Simulation summary

At the r2SCAN level, Au2RhIn (P4/mmm) shows a formation enthalpy of -0.24 eV/atom.
According to r2SCAN, La₂Nb₂N₅ (C2/m) has a formation enthalpy of -1.44 eV/atom.
According to LDA, ReTi₂S₂Se₄ (P3m1) (remark: doubtful: it includes the strain energy of another functional's geometry) has a formation enthalpy of -0.84 eV/atom.
According to r2SCAN, Zr₃CrSe₆ (R3̄) has a formation enthalpy of -1.43 eV/atom.